| compound | space group | functional | result |
|---|---|---|---|
| rubidium indium hydride (RbInH2) | No. 63 | r2SCAN meta-GGA | average Bader volume of Rb 31.2 Å3; average Bader volume of In 32.7 Å3; average Bader volume of H 14.9 Å3 |
| Ca2Ni4ZnGa3 | P-4m2 | r2SCAN meta-GGA | average Bader volume of Ca 13.3 Å3; average Bader volume of Ni 17.1 Å3; average Bader volume of Zn 15.8 Å3; average Bader volume of Ga 17.6 Å3 |
| strontium zirconium phosphide (SrZrP2) | No. 166 | r2SCAN meta-GGA | average Bader volume of Sr 18.4 Å3; average Bader volume of Zr 14.0 Å3; average Bader volume of P 30.0 Å3 |
| francium manganese fluoride (Fr3MnF6) | No. 139 | r2SCAN+U | average Bader volume of Fr 39.4 Å3; average Bader volume of Mn 7.5 Å3; average Bader volume of F 16.3 Å3 |